1. trigonal MgBiLiBr₆ in P3̄1c: r2SCAN+rVV10 unit cell volume 509.6 Å³, number of formula units Z 2
2. Ti4Mo3 in C2/m: EAM (force field) cell volume V 234.6 Å³, number of formula units Z 2